Computed values

| Crystal | Space group | Case | Theory | Remark | Result |
|---|---|---|---|---|---|
| monoclinic Na2BeF4 | P2_1/c | - | DFT-r2SCAN | - | rms vibrational amplitude of Na in the a direction at 298 K 0.117 Å; Na rms displacement from equilibrium along b, ⟨u_b²⟩^(1/2), at 298 K 0.124 Å; 298 K rms displacement ⟨u_c²⟩^(1/2) of sodium atoms 0.124 Å; rms vibrational amplitude of Be in the a direction at 298 K 0.108 Å; Be rms displacement from equilibrium along b, ⟨u_b²⟩^(1/2), at 298 K 0.108 Å; 298 K rms displacement ⟨u_c²⟩^(1/2) of beryllium atoms 0.110 Å |
| V(110) on Ta2O5(100) (B-type pentoxide structure) | - | - | r2SCAN+rVV10 | - | interface spacing 1.20 Å |
| triclinic Mn12O7F17 | P1 | - | r2SCAN+U | - | elastic modulus c24 -1.9 GPa; elastic modulus c25 -7.1 GPa; elastic modulus c26 -18.4 GPa; elastic modulus c34 -7.1 GPa; elastic modulus c35 -8.4 GPa; elastic modulus c36 5.0 GPa |
| orthorhombic Ir2AgZn3 | Cmmm | - | DFT-r2SCAN | metallic, and in good metals electrons carry most of the heat | Pugh's ratio B/G 2.56; longitudinal speed of sound 4.53 km s⁻¹; transverse wave speed c_T 2.30 km s⁻¹; average sound velocity 2.57 km s⁻¹; characteristic Debye temperature Θ 318 K; minimum lattice contribution to the thermal conductivity 0.87 W/m·K |
| InTe(100) [Fm-3m]/BaMgF4(010) [Cmc2_1] Schottky contact | - | - | r2SCAN+rVV10 with HSE06 band edges | this method failed a lab check: a barrier's change between two metals on one substrate | φ_Bn 3.59 eV; φ_Bp 5.87 eV |
| Sr5Ir3O12 | P-62m | - | DFT-r2SCAN | - | dω/dP of the highest-frequency phonon 3.6 cm-1/GPa; Grueneisen coefficient of the highest-lying vibrational mode 0.67; minimum mode Grüneisen parameter for frequencies at or above 50 cm-1 0.4; K_0 123 GPa |
| monoclinic ordered HfSn0.5Ge0.5O4 | C2/m | neutral Hf vacancy, 36-atom cell | DFT-PBEsol | - | net μ_spin per cell 3.927 Bohr magnetons; maximum local spin moment 0.418 Bohr magnetons |
| monoclinic Tl2SnZn2Te4 | C2/m | - | DFT-PBEsol | doubtful | ε_∞ (isotropic average) 16.24; n_avg (long-wavelength limit, mean over directions) 4.030 |
| ZnSnP2(100) [I-42d]/InGaAs2(001) [P-4m2] [zincblende (100)] heterostructure | - | - | r2SCAN+rVV10 with dielectric-dependent hybrid r2SCAN band edges | not checked against measurements | VBM of the film relative to the substrate -0.27 eV; CBM of the film relative to the substrate 0.92 eV |
| orthorhombic Fe3GaB4 | Pmmm | (111)-oriented surface | DFT-r2SCAN | - | surface energy per unit area 1.4 J m⁻² |
| Dy2CuGe6 | Amm2 | - | DFT-r2SCAN | - | number of 5d electrons per dysprosium atom in filled states 2.3; centre of gravity of the occupied Dy 5d states with respect to the Fermi energy -2.99 eV; number of 3d electrons per copper atom in filled states 9.7; centre of gravity of the occupied Cu 3d states with respect to the Fermi energy -4.45 eV; number of 4s electrons per germanium atom in filled states 1.4; centre of gravity of the occupied Ge 4s states with respect to the Fermi energy -8.86 eV |
| tetragonal SrPt2AlGe | P4/nmm | - | DFT-r2SCAN | - | mean atomic volume 20 Å³/atom |